{"formula": "hexagonal Co3Ge", "sg": "P63/mmc, hexagonal", "xc": "r2SCAN meta-GGA", "cell volume [Å³]": 90.32, "number of formula units Z": 2}
{"formula": "tetragonal SnInPt", "sg": "P-4m2, tetragonal", "xc": "DFT (PBEsol)", "cell volume V [Å³]": 262.8, "number of atoms in the cell": 12, "volume per atom [Å³]": 21.90}
{"formula": "Nb2Co4Pt3", "sg": "P-3m1", "xc": "SevenNet-l3i5 (machine-learned potential)", "volume of the unit cell [Å³]": 125.2, "number of formula units Z": 1}
{"formula": "Nb2Pd", "sg": "I4/mcm", "xc": "HSE06 hybrid DFT", "volume of the unit cell (Z = 4) [Å³]": 207.0}
{"formula": "Rb2SrMgP2", "sg": "Ibam", "xc": "r²SCAN+rVV10", "unit cell volume (24 atoms) [Å³]": 750.5}
{"formula": "Na2Ta4O11", "sg": "R-3c", "xc": "vdW-DF3-opt2", "volume of the unit cell (hexagonal axes, 102 atoms) [Å³]": 1234, "volume per atom [Å³]": 12.10}
{"formula": "L12 Al3Mg", "xc": "r2SCAN meta-GGA", "conventional cell volume (Z = 1) [Å³]": 69.12}
{"formula": "corundum-type Nb2Mg4O9", "xc": "HSE06 hybrid DFT", "unit cell volume [Å³]": 324.6, "number of atoms in the cell": 30}
{"formula": "tetragonal PtPd2W", "sg": "I4/mmm, tetragonal", "xc": "r2SCAN meta-GGA", "volume of the unit cell [Å³]": 120.0, "number of formula units Z": 2}
{"formula": "hexagonal lithium calcium phosphate (LiCaPO4)", "sg": "P61, hexagonal", "xc": "r2SCAN meta-GGA", "unit cell volume [Å³]": 483.8, "number of formula units Z": 6}
{"formula": "tetragonal MoNaKO2F4", "sg": "P4/nmm, tetragonal", "xc": "DFT (PBEsol)", "conventional cell volume [Å³]": 298.6, "number of atoms in the cell": 18}
{"formula": "tetragonal CuPt4CoRu2", "sg": "P4/mmm, tetragonal", "xc": "rVV10", "unit cell volume (8 atoms) [Å³]": 117.6}
{"formula": "orthorhombic AlNi2Co2Si7", "sg": "Fmm2, orthorhombic", "xc": "GFN1-xTB (tight binding)", "unit-cell volume [Å³]": 697.1, "number of atoms in the cell": 48}
{"formula": "hexagonal WSi2C3", "sg": "P63mc, hexagonal", "xc": "DFT-LDA", "unit-cell volume [Å³]": 131.2, "number of atoms in the cell": 12}
{"formula": "ZrTiGe2", "sg": "Pmmn", "xc": "PET-MAD-S 1.6 (machine-learned potential)", "unit cell volume (8 atoms) [Å³]": 140.7, "volume per atom [Å³]": 17.59}
{"formula": "rhombohedral MoNbTa2C3", "sg": "R3m, rhombohedral", "xc": "SG4", "unit cell volume (hexagonal axes, Z = 3) [Å³]": 248.8}
{"formula": "trigonal ZnSrSbI", "sg": "P-3m1, trigonal", "xc": "r2SCAN meta-GGA", "conventional cell volume (8 atoms) [Å³]": 274.6, "volume per atom [Å³]": 34.33}
{"formula": "Pt3Si7", "sg": "Im-3m", "xc": "SevenNet-0 (machine-learned potential)", "cell volume (40 atoms) [Å³]": 632.9}
{"formula": "orthorhombic WGdB4", "sg": "Pbam, orthorhombic", "xc": "r2SCAN meta-GGA", "unit cell volume [Å³]": 257.8, "number of formula units Z": 4, "volume per atom [Å³]": 10.74}
{"formula": "LiSrSi3", "sg": "I4mm", "xc": "r2SCAN meta-GGA", "cell volume [Å³]": 191.9, "number of atoms in the cell": 10, "volume per atom [Å³]": 19.19}
{"formula": "marcasite-type osmium diphosphide", "xc": "r2SCAN meta-GGA", "volume of the unit cell [Å³]": 88.75, "number of formula units Z": 2}
{"formula": "trigonal Ga2Al2PBi3", "sg": "P3m1, trigonal", "xc": "DFT-LDA", "unit cell volume [Å³]": 224.7, "number of formula units Z": 1}
{"formula": "TiZrSb", "sg": "I4/mmm", "xc": "HSEsol", "volume of the conventional unit cell (Z = 4) [Å³]": 242.3}
{"formula": "Mg2V2IBr7", "sg": "Cm", "xc": "HSE06+D3(BJ)", "remark": "not the ground state", "cell volume V [Å³]": 621.0, "number of atoms in the cell": 24}